First-principles data

Task: estimate the r²SCAN+rVV10, averaged at 300 K result for Bi3IBr [C2/m].
Answer: average hole effective mass 0.97 m₀

Q: What does r²SCAN, averaged at 300 K give for wolframite-type GaTaO4 [P2/c]?
A: The average hole effective mass is 2.68 m₀.

As measured, AlSb (F-43m) has a hole mass of 0.4 m_e (zincblende, 300 K).
Q: What does r²SCAN+rVV10, averaged at 300 K give for cubic aluminum antimonide?
A: The average hole effective mass is 0.38 m₀.

Q: What does r²SCAN+rVV10, averaged at 300 K give for Ag3RbTeSe [C2/m]?
A: The average hole effective mass is 0.44 m₀.